DFT results

Q: What does r2SCAN+rVV10 give for GaLa$_2$Te (P4/mmm, #123)?
A: The volume is 32.4 Å³/atom.

Q: What does HSE06 give for the InNi$_2$Zr$_2$Sb (101) surface (I-42d, #122) (top layer Ni, then ZrSb, from the bulk band edges)?
A: The surface ionization energy is 4.25 eV.

Q: What does r2SCAN+rVV10 give for amorphous BSiON (21.9 at.% B, 15.8 at.% Si, 57.9 at.% O and 4.4 at.% N) (remark: a learned potential made the glass; the cells have voids)?
A: The electronic dielectric constant is 2.24 and the static dielectric constant is 3.73.

Q: What does r²SCAN give for PdTi$_3$N (I4/mcm, #140)?
A: The states at the Fermi level per eV per atom of its element (Ti 3d) is 0.71, the states at the Fermi level per eV per atom of its element (Pd 4d) is 0.21 and the states at the Fermi level per eV per atom of its element (N 2p) is 0.030.

Q: What does r²SCAN give for ordered Sr$_{0.2}$Ca$_{0.8}$Ag (P4/mmm, #123) (+1% biaxial strain parallel to (001), zero out-of-plane strain) (remark: doubtful)?
A: The density of states within about 0.2 eV of the Fermi level is 0.684 states/eV per atom.

Q: What does r²SCAN give for ordered Hf$_{0.875}$Zr$_{0.125}$O$_2$ (P1, #1)?
A: The rms displacement at 298 K (Hf, a) is 0.053 Å, the rms displacement at 298 K (Hf, b) is 0.053 Å, the rms displacement at 298 K (Hf, c) is 0.052 Å, the rms displacement at 298 K (Zr, a) is 0.057 Å, the rms displacement at 298 K (Zr, b) is 0.052 Å and the rms displacement at 298 K (Zr, c) is 0.054 Å.

Task: estimate the rVV10 result for ordered Ni$_4$Sn$_{0.5}$Ge$_{0.5}$ (C2/m, #12) (remark: doubtful: it includes the strain energy of another functional's geometry).
Answer: formation energy 0.04 eV/atom

Q: What does r2SCAN with HSE06 band edges give for $\mathrm{Li_{i}}$ in ZnO (F-43m, #216) (in the growth regime where the defect forms most readily)?
A: The formation energy with Fermi level in mid gap is -0.46 eV.

Task: estimate the r2SCAN+rVV10 result for TbMg(100) on a CuCrO$_2$(1-102) substrate.
Answer: shortest distance across 2.01 Å and interface dipole -0.97 eV

Q: What does HSE06 give for BaNd2MnSeS4 (Pnma) (remark: 4f levels left out)?
A: The calculated band gap is 2.01 eV.

Task: estimate the rVV10 result for a sheet of MgMoF6 (C2/m) (1 layer).
Answer: cleavage energy 0.29 J/m2

Q: What does r²SCAN give for Pb$_3$Cs$_2$F$_8$ (C2/m, #12)?
A: The electrons per atom (filled shells, Cs 5p) is 6.0, the band centre from the valence band top (filled shells, Cs 5p) is -6.23 eV, the electrons per atom (filled shells, Pb 6s) is 1.9, the band centre from the valence band top (filled shells, Pb 6s) is -4.89 eV, the electrons per atom (filled shells, Pb 6p) is 0.7 and the band centre from the valence band top (filled shells, Pb 6p) is -3.34 eV.